[HSE] CaCo3V4O12 [P1]: electronic permittivity = 6.55, refractive index = 2.56, birefringence = 0.145, reflectance below the gap = 0.192, electronic polarisability = 30.8 Å³ per formula unit
[LDA] rock-salt LiH: electronic permittivity = 4.98; vs measured: electronic permittivity 3.6 (low temperature)
[r²SCAN and r²SCAN+rVV10] TiS2 [R-3m]: electronic permittivity = 14.3, ionic permittivity = 71.7, refractive index = 3.78, birefringence = 1.905, reflectance below the gap = 0.338, electronic polarisability = 12.4 Å³ per formula unit; vs measured: TiS2 (P-3m1): electronic permittivity 13.7 (in the basal plane, infrared reflectivity), refractive index 3.79 (at 589 nm, only one index listed)
[HSE] Sr5W3O14 [Cc]: electronic permittivity = 3.88, refractive index = 1.97, birefringence = 0.015, reflectance below the gap = 0.107, electronic polarisability = 36.9 Å³ per formula unit
[r²SCAN+U and PBEsol+U] Ba7Ca2Mn3Cr2O20 [C2/m] (remark: has imaginary modes): electronic permittivity = 4.74, refractive index = 2.18, birefringence = 0.132, reflectance below the gap = 0.137, electronic polarisability = 66.9 Å³ per formula unit, highest polar longitudinal frequency = 933 cm-1
[HSE] CsMgF3 [Pm-3m]: electronic permittivity = 2.33, refractive index = 1.53, birefringence = 0.000, reflectance below the gap = 0.043, electronic polarisability = 5.41 Å³ per formula unit
[HSE] AgNi2GaF8 [Cmmm]: electronic permittivity = 2.43, refractive index = 1.56, birefringence = 0.043, reflectance below the gap = 0.048, electronic polarisability = 11.3 Å³ per formula unit
[HSE] Sr3TbRhO6 [R-3c]: electronic permittivity = 4.13, refractive index = 2.03, birefringence = 0.168, reflectance below the gap = 0.116, electronic polarisability = 19.1 Å³ per formula unit
[HSE] Ba2Fe2Ti4O13 [C2/m]: electronic permittivity = 4.69, refractive index = 2.16, birefringence = 0.138, reflectance below the gap = 0.135, electronic polarisability = 35.4 Å³ per formula unit
[HSE] CdS [R3m]: electronic permittivity = 5.11, refractive index = 2.26, birefringence = 0.011, reflectance below the gap = 0.149, electronic polarisability = 6.91 Å³ per formula unit; vs measured: CdS (P63mc): size of the birefringence 0.014 (single crystal, at 550 nm); CdS (wurtzite, P63mc): electronic permittivity 5.2 (averaged), refractive index 2.529
[HSE] BaRh(PO4)2 [C2/m]: electronic permittivity = 3.85, refractive index = 1.96, birefringence = 0.244, reflectance below the gap = 0.105, electronic polarisability = 18.9 Å³ per formula unit
[r²SCAN] SrMg2(PO4)2 [P-3]: electronic permittivity = 2.35, ionic permittivity = 4.64, refractive index = 1.53, birefringence = 0.003, reflectance below the gap = 0.044, electronic polarisability = 13.8 Å³ per formula unit
[HSE] Bi2TeO6 [Cmce]: electronic permittivity = 5.13, refractive index = 2.27, birefringence = 0.102, reflectance below the gap = 0.150, electronic polarisability = 16.7 Å³ per formula unit
[HSE] PtSe2 [Pbca]: electronic permittivity = 9.77, refractive index = 3.13, birefringence = 0.970, reflectance below the gap = 0.266, electronic polarisability = 12.2 Å³ per formula unit
[HSE] MgMnN2 [R-3m]: electronic permittivity = 9.85, refractive index = 3.14, birefringence = 0.905, reflectance below the gap = 0.267, electronic polarisability = 6.45 Å³ per formula unit
[HSE] rock-salt YbS [Fm-3m]: electronic permittivity = 6.25
[HSE] Gd3VO7 [C2221]: electronic permittivity = 4.88, refractive index = 2.21, birefringence = 0.056, reflectance below the gap = 0.142, electronic polarisability = 19.5 Å³ per formula unit
[r²SCAN] tetragonal AgTaO3 (remark: has imaginary modes): electronic permittivity = 5.99, refractive index = 2.45, birefringence = 0.013, reflectance below the gap = 0.176, electronic polarisability = 9.06 Å³ per formula unit, highest polar longitudinal frequency = 789 cm-1
[r²SCAN] LaNb3O6 [P6322]: electronic permittivity = 8.27, lowest optical vibration at Γ = 63 cm⁻¹, highest vibration at Γ, with the longitudinal shift = 699 cm⁻¹
[HSE] Ag(AsF6)2 [P-1]: electronic permittivity = 2.27, refractive index = 1.51, birefringence = 0.116, reflectance below the gap = 0.041, electronic polarisability = 13.5 Å³ per formula unit
[r²SCAN] SrSn3O4 [P-62c] (remark: has imaginary modes): electronic permittivity = 5.77, refractive index = 2.40, birefringence = 0.093, reflectance below the gap = 0.170, electronic polarisability = 21.3 Å³ per formula unit, highest polar longitudinal frequency = 649 cm-1